Crystal & Space group & Case & Functional & Result \\
\hline
CrB-type VB & - & ε_[100] = -1.5%, uniaxial & PBEsol+DMFT & largest lasting moment of a d shell in the paramagnet 0.070 μB; largest instantaneous moment of a d shell 1.761 μB; mass enhancement of the quasiparticles 1.174 \\
Y2Ir2In3 & C2/m & - & DFT (r2SCAN) & energy of formation -0.7 eV/atom \\
Fe6TeO12 & R-3 & - & DFT (r2SCAN) & shear modulus 82 GPa; Young's modulus 217 GPa \\
Mg5Ag6Zn & Immm & - & DFT (r2SCAN) & electrons per atom (filled shells, Ag 4d) 9.9; band centre from the Fermi level (filled shells, Ag 4d) -5.39 eV; electrons per atom (filled shells, Zn 3d) 10; band centre from the Fermi level (filled shells, Zn 3d) -7.66 eV \\
Y4AuS3 & Cmmm & - & DFT (r2SCAN) & width of hyperbolic range 0.00 eV; mean interband ε2 from 800 to 2500 nm 24 \\
Rb2Th(BO3)2 & R-3m & - & DFT (r2SCAN) & field gradient Vzz (O) -5.73 ×10²¹ V/m²; field gradient's asymmetry (O) 0.79; quadrupole coupling size (O) 3.55 MHz; highest NQR line (O) 0.971 MHz \\
Ti6Mn5Ru & Immm & - & DFT (r2SCAN) & resistivity times mean free path along worst axis 12.5 ×10⁻¹⁶ Ω m²; spin polarisation of current -24 % \\
wolframite-type NiMoO4 & P2/c & biaxial ε∥ = -3%, (001) plane & hybrid DFT (HSE06) & longest distance from Mo to its first shell of neighbours 2.108 Å; strain normal to the (001) plane 2.397 % \\
Y3Cu2In9 & Immm & - & DFT (r2SCAN) & absorption of a small sphere in water (400 to 700 nm) 11 μm²/μm³; absorption of a small sphere in water (700 to 1350 nm) 3.8 μm²/μm³ \\
C10H11BrN3O3Re & P-1 & - & r2SCAN+rVV10 & nearest neighbours (N–H) 1.02 Å; nearest neighbours (C–H) 1.08 Å; nearest neighbours (C–O) 1.16 Å; nearest neighbours (C–N) 1.28 Å; nearest neighbours (Re–C) 1.89 Å; nearest neighbours (H–Br) 2.35 Å \\
HfS3(001) covered by La2SiO5(100) & - & - & r2SCAN+rVV10 & work of separation 0.42 J/m²; shortest distance across 3.09 Å; interface dipole -0.06 eV \\
rhombohedral LaCuO3 & - & biaxial ε∥ = +0.5%, (0001) plane & DFT (PBEsol) & theoretical band gap 0.0 eV \\